Simulation summary

When RuPtO4 (Cmmm) is calculated with HSE12s+SOC (remark: doubtful), the calculated band gap is 1.2 eV.

When a CdI2/PtTeS heterobilayer is calculated with HSE06 with r2SCAN's spin-orbit shift, the calculated band gap Eg of PtTeS is 1.23 eV and the calculated band gap Eg of CdI2 is 3.12 eV.

When orthorhombic ScGe(010)/orthorhombic CaTiO3(010) is calculated with r2SCAN+rVV10, the shortest interatomic distance across the interface is 2.11 Å and the interface dipole potential step ΔV is -1.13 eV.

We ran r²SCAN on Ba3Rh7B2 (R-3m) and found that its unscreened free-electron (Drude) plasma energy is 3.39 eV, its lowest principal unscreened plasma frequency is 2.86 eV, its lowest plasmon energy is 11.19 eV, its LSPR quality factor −ε′/ε″ (λ = 633 nm) is 0.19, its αs (opaque sample) is 41 % and its daylight transmittance of a 10 nm film is 31 %.

We ran r2SCAN-L on HfRh2Pd (P4/mmm) and found that its average DOS within approximately ±0.2 eV of the Fermi level is 0.969 states/eV per atom and its mean Fermi velocity ⟨vF⟩ is 3.587 10⁵ m/s.

When electrons trapped by the film itself in Ge0.2As0.3Se0.5 glass (site-to-site average) is calculated with r²SCAN (remark: the same calculation in HSE06 missed its lab check; a learned potential made the glass), the (0/−) thermodynamic transition level above the valence band edge is 0.94 eV, the (−/2−) thermodynamic transition level above the valence band edge is 0.88 eV and the (0/2−) thermodynamic transition level above the valence band edge is 0.91 eV.

We ran r²SCAN on K2RaNb2O7 (I4/mmm) and found that its formation energy per atom is -2.8 eV atom⁻¹.

We ran r²SCAN on Y3Pt2Sn3 (Cmcm) and found that its Y 4d partial density of states at the Fermi level per eV per Y atom is 0.42, its Pt 5d partial density of states at the Fermi level per eV per Pt atom is 0.14, its Sn 5s partial density of states at the Fermi level per eV per Sn atom is 0.018 and its Sn 5p partial density of states at the Fermi level per eV per Sn atom is 0.18.